Simulation summary

C12H16Br2 (space group P21/c)
functional: r2SCAN+rVV10
bromine electric field gradient (V_zz): 69.5 ×10²¹ V/m²
Br-site field-gradient asymmetry parameter: 0.01
unsigned quadrupole coupling constant (QCC) of Br: 519 MHz
highest nuclear quadrupole resonance frequency of bromine: 260 MHz

Zr3Cu3C (space group Fd-3m)
functional: DFT-r2SCAN
Zr 4d partial density of states at the Fermi level per eV per Zr atom: 0.94
Cu 3d partial density of states at the Fermi level per eV per Cu atom: 0.16
C 2p partial density of states at the Fermi level per eV per C atom: 0.13

ZrTiTa2Co2 (space group Cmme), 2 + 2 superlattice
functional: DFT-PBEsol
average volume per atom: 15.3 Å3/atom

CaLaSi3 (space group Cmcm)
functional: DFT-r2SCAN
Fermi-level density of states: 0.43 per eV per atom

BiNbSe2 (space group R-3m)
functional: DFT-r2SCAN
Bi 6s orbital occupancy per atom: 1.9
band center ε_6s − E_F of occupied Bi states: -11.15 eV
Bi 6p orbital occupancy per atom: 2.9
band center ε_6p − E_F of occupied Bi states: -3.02 eV
Nb 4d orbital occupancy per atom: 4.2
band center ε_4d − E_F of occupied Nb states: -3.30 eV

V3GaCN (space group P-3m1)
functional: DFT-r2SCAN
calculated bandgap: 0.00 eV

Ag2ZnSiTe4 (space group I-42m), temperature: 300
functional: derived from AMSET without the carriers' screening of phonons (r2SCAN's bands fitted to HSE06's, with spin-orbit coupling), and from the phonons' Boltzmann equation (r2SCAN)
p-type zT_max at 600 K with κ_lat extrapolated from 300 K: 0.67

PbMgFe2O6 (space group R3)
functional: r2SCAN+U
absolute local spin moment on Fe including SOC: 3.92 μ_B

YSc2Au4Zn (space group R-3m)
functional: DFT-r2SCAN
yttrium electric field gradient (V_zz): -5.59 ×10²¹ V/m²
Y-site field-gradient asymmetry parameter: 0.00
scandium electric field gradient (V_zz): 3.74 ×10²¹ V/m²
Sc-site field-gradient asymmetry parameter: 0.00
unsigned quadrupole coupling constant (QCC) of Sc: 19.9 MHz
highest nuclear quadrupole resonance frequency of scandium: 4.26 MHz

LiCuP3O9 (space group P212121)
functional: r2SCAN+U
Néel temperature: 0.30 K
MFA critical temperature T_c: 0.97 K
paramagnetic Curie–Weiss temperature: -0.86 K
bandwidth of spin-wave excitations: 0.53 meV
max. magnon speed: 0.29 km s⁻¹
slowest spin-wave velocity v_sw: 0.07 km s⁻¹

Ca4RhAg3(10-10) slab (space group R-3m), film 5.8 angstroms in thickness
functional: DFT-PBEsol
E_vac − E_F: 2.99 eV

HfFeRuGe (space group F-43m), evaluated at temperature T = 600 K
functional: DFT-r2SCAN
lattice heat conductivity: 6.9 W m⁻¹ K⁻¹
lattice thermal conductivity κ_pure of isotopically pure material: 7.3 W m⁻¹ K⁻¹
lattice thermal conductivity at a grain size of 100 nm: 5.4 W m⁻¹ K⁻¹
thermal diffusivity α (lattice only): 2.4 mm²/s
volumetric heat capacity at constant volume: 2.88 MJ/(m³ K)
heat-capacity-weighted mean anharmonic linewidth relative to frequency (%): 1.0

Si2O3F2 (space group P321)
functional: diffusion Monte Carlo on cohesion (with LDA's fixed nodes)
E_coh (DMC): 6.01 eV per atom

Sc7AlN8 (space group Pmmm), neutral N vacancy (site 3 of 4), 32-atom cell
functional: AM05
calculated max. energy gap near E_F: 0.260 eV
calculated E_LUMO − E_HOMO: 0.000 eV

Y10Sn3As3 (space group P-62m)
functional: DFT-r2SCAN
heat of formation: -1.03 eV per atom

Sc3Zr3TiN8 (space group R-3m)
functional: DFT-r2SCAN
remark: metallic, and in good metals electrons carry most of the heat
K/G: 1.36
longitudinal sound velocity: 9.10 km s⁻¹
S-wave velocity V_S: 5.55 km s⁻¹
average sound speed v_avg: 6.13 km s⁻¹
Debye temp.: 796 K
amorphous limit of the lattice thermal conductivity: 2.1 W m⁻¹ K⁻¹